Mn2Fe3Al4 [P-3m1] by PBEsol, quasi-harmonic to first order → α_L (directional mean, 300 K, PBEsol) 17.5 ×10⁻⁶ K⁻¹, average α_L (PBEsol, 300–1000 K) 19.2 ×10⁻⁶ K⁻¹, GGA-PBEsol mean Grüneisen coefficient at 300 K 2.27, (∂P/∂T)_V at 300 K from PBEsol 7.13 MPa/K